Zr3Pd4Bi4 (I-42m) / r²SCAN / strongest Raman line: 184 cm-1 / strongest Raman line percent of area: 18 / strongest Raman line efficiency: 2800 ×10⁻⁹ per cm per sr / total Raman efficiency: 15000 ×10⁻⁹ per cm per sr / mean electronic permittivity: 20.70
Ti₃TaO (Pm3̄m) / HSE06 / bulk modulus: 190 GPa
Cs₂Cu(SeO₄)₂ (P1̄) / HSE06 / computed least direct gap: 4.19 eV
Na2In3Ge (Cm) / r²SCAN / volume: 26 Å³/atom
Ta₃Se₂ (Aem2), Se vacancy migration, ion charge: -2, path: the easiest that leads in all three directions / r²SCAN+rVV10 on a learned potential's paths / migration barrier in all three directions: 3.40 eV
Ga₂Al₂Sb₂O₉ (Pbam) / r²SCAN+U / formation energy: -2.4 eV/atom
NiGeSe (Pca2₁) / r²SCAN / electrons per atom (filled shells, Se 4p): 4.4 / band centre from the Fermi level (filled shells, Se 4p): -3.69 eV
TaCrB₃ (Cmcm) / r²SCAN / electrons per atom (filled shells, Ta 5d): 3.9 / band centre from the Fermi level (filled shells, Ta 5d): -4.83 eV / electrons per atom (filled shells, Cr 3d): 5.1 / band centre from the Fermi level (filled shells, Cr 3d): -2.39 eV / electrons per atom (filled shells, B 2p): 2.5 / band centre from the Fermi level (filled shells, B 2p): -5.81 eV